{"formula": "Ga3AlP4", "sg": "Cm", "xc": "DFT-PBEsol", "conventional cell volume [Å³]": 323.2, "number of formula units Z": 2}
{"formula": "IrO3", "sg": "R-3c", "xc": "DFT-r2SCAN", "conventional cell volume (hexagonal axes) [Å³]": 255.4, "number of formula units Z": 6, "volume per atom [Å³]": 10.64}
{"formula": "ZnAl2GeSe6", "sg": "P-4", "xc": "r²SCAN+rVV10", "conventional cell volume (Z = 8) [Å³]": 1962}
{"formula": "Rh3Al4", "sg": "R-3m", "xc": "DFT-PBEsol", "conventional cell volume (hexagonal axes, Z = 3) [Å³]": 305.0}